Simulation summary

NiSe (space group P4/nmm) by r2SCAN → magnetisation μ0M in r2SCAN 0.00 T